tetragonal Al₅Ru₃ (space group No. 99) was studied in PET-OMat-S (machine-learned potential), where its conventional cell volume (Z = 1) equals 119.3 Å³.
Within OFR2, tetragonal RuTi₂ (space group No. 123) is found to have a conventional cell volume of 90.48 Å³ and a number of atoms in the cell of 6.
Within RPBE, hexagonal Sn₃Lu₅ (space group No. 193) is found to have a conventional cell volume (16 atoms) of 438.1 Å³.
YNiSb (space group F-43m) was studied in PET-OMat-S (machine-learned potential), where its conventional cell volume equals 256.6 Å³ and its number of formula units Z equals 4.
HfZr3Se8 (space group P1) was studied in PBEsol, where its conventional cell volume (12 atoms) equals 271.2 Å³.
Within r2SCAN+rVV10, orthorhombic Sn₄Cd₄Ca₃ (space group No. 71) is found to have a conventional cell volume (Z = 2) of 575.7 Å³.
orthorhombic Fe₃O₂Br₅ (space group No. 63) was studied in r2SCAN+U+rVV10, where its conventional cell volume equals 1099 Å³ and its number of formula units Z equals 4.
Within r²SCAN, monoclinic La₃Ba₃AsP₂Se₃ (space group No. 8) is found to have a conventional cell volume of 779.0 Å³, a number of formula units Z of 2 and a volume per atom of 32.46 Å³.
Within r²SCAN, Heusler TiCo₂Ge is found to have a conventional cell volume (16 atoms) of 195.5 Å³.
Within r²SCAN, tetragonal PtCs₂F₄Cl₂ (space group No. 139) is found to have a conventional cell volume (Z = 2) of 413.6 Å³.
CsLi2BiBr6 (space group R-3) was studied in r2SCAN+D4, where its conventional cell volume (hexagonal axes, Z = 3) equals 1100 Å³.
monoclinic Ti₂ZrHfO₈ (space group No. 6) was studied in MACE-MPA-0+D3(BJ) (machine-learned potential), where its conventional cell volume equals 139.7 Å³ and its number of formula units Z equals 1.
Within r2SCAN+U, monoclinic CrLiNa₂F₆ (space group No. 14) is found to have a conventional cell volume of 218.4 Å³, a number of formula units Z of 2 and a volume per atom of 10.92 Å³.
Zr2AsTe (space group R3m) was studied in r²SCAN, where its conventional cell volume (hexagonal axes) equals 271.0 Å³ and its number of formula units Z equals 3.
Within PBEsol, triclinic MoTi₅ (space group No. 2) is found to have a conventional cell volume (Z = 1) of 97.46 Å³.
Within r²SCAN, hexagonal SnNb₄C₂Se (space group No. 187) is found to have a conventional cell volume of 123.0 Å³ and a number of atoms in the cell of 8.
Within PET-MAD-S 1.6+D3(BJ) (machine-learned potential), trigonal CdMgTe₂ (space group No. 156) is found to have a conventional cell volume (4 atoms) of 135.3 Å³.
tetragonal Au₄BP (space group No. 123) was studied in SevenNet-l3i5 (machine-learned potential), where its conventional cell volume equals 104.5 Å³ and its number of formula units Z equals 1.
Within BEEF-vdW, cubic NiCo₇ (space group No. 225) is found to have a conventional cell volume (32 atoms) of 352.2 Å³.
Li3Ir2Al3 (space group R3m) was studied in r²SCAN, where its conventional cell volume (hexagonal axes) equals 321.4 Å³, its number of atoms in the cell equals 24 and its volume per atom equals 13.39 Å³.
Within r²SCAN, Sr2Ag5Zn12 (space group R-3m) is found to have a conventional cell volume (hexagonal axes) of 1007 Å³ and a number of atoms in the cell of 57.
Within r²SCAN, hexagonal Co₂La₂Cl (space group No. 187) is found to have a conventional cell volume of 118.9 Å³, a number of formula units Z of 1 and a volume per atom of 23.78 Å³.
Within r2SCAN+U, tetragonal BeCuO₂ (space group No. 131) is found to have a conventional cell volume of 69.68 Å³ and a number of formula units Z of 2.
Within r²SCAN, YPtBi (space group F-43m) is found to have a conventional cell volume of 301.3 Å³ and a number of atoms in the cell of 12.